Computed values

formula, space group, system, method, remark, impurity solution energy relative to its pure element [eV]
Y₃Rh, "Pnma, no. 62", dilute Cu impurity, DFT (r2SCAN), it replaces Rh; with a chemical potential of -2.08 eV for the replaced atom, -0.42